DFT results

| compound | symmetry | theory | result |
|---|---|---|---|
| rhombohedral CuGaSTe | R3m | PBEsol | cell volume V (hexagonal axes) 267.3 Å³; number of formula units Z 3 |
| orthorhombic NbW$_3$Si$_3$Ge | Pmm2 | PBEsol | volume of the unit cell (Z = 1) 119.8 Å³ |
| orthorhombic NaLiTa$_2$O$_6$ | Pmm2 | SevenNet-0 (machine-learned potential) | unit cell volume 126.9 Å³; number of atoms in the cell 10; volume per atom 12.69 Å³ |
| fcc lanthanum trihydride | - | r²SCAN | cell volume 173.0 Å³; number of formula units Z 4 |
| trigonal In$_3$N$_2$As | P3m1 | r²SCAN | volume of the unit cell 230.5 Å³; number of atoms in the cell 12 |
| hexagonal Ti$_3$Co$_3$SiGe$_2$ | P$\bar{6}$2m | PET-OMat-S (machine-learned potential) | cell volume V (Z = 1) 121.2 Å³ |
| monoclinic Zr$_5$Co$_2$ | C2/c | r²SCAN | cell volume V (Z = 4) 552.7 Å³; volume per atom 19.74 Å³ |
| monoclinic samarium niobate | - | r2SCAN+rVV10 | unit cell volume 308.2 Å³; number of atoms in the cell 24; volume per atom 12.84 Å³ |
| ZrNbN2 | Pmm2 | PBEsol | unit cell volume 45.26 Å³; number of formula units Z 1 |
| tetragonal lithium gallate | P4$_1$2$_1$2 | MACE-MPA-0 (machine-learned potential) | volume of the unit cell 187.5 Å³; number of atoms in the cell 16 |
| 6R-lead iodide | - | rev-vdW-DF2 | unit cell volume (hexagonal axes) 384.8 Å³; number of formula units Z 3; volume per atom 42.76 Å³ |
| rhombohedral K$_4$SnCl$_6$ | R$\bar{3}$c | r2SCAN+rVV10 | cell volume (hexagonal axes, Z = 6) 1942 Å³ |
| hexagonal Ca$_3$InN$_3$ | P6$_3$/m | r²SCAN | volume of the unit cell 240.7 Å³; number of formula units Z 2 |
| monoclinic Ga$_3$AlAs$_2$Bi$_2$ | Cm | r²SCAN | cell volume V (16 atoms) 433.8 Å³; volume per atom 27.11 Å³ |
| tetragonal TiV$_3$ | P4/nmm | r2SCAN+D3(BJ) | unit cell volume (8 atoms) 111.5 Å³ |
| trigonal KNaRhF$_6$ | P312 | r²SCAN | cell volume V (Z = 1) 150.8 Å³ |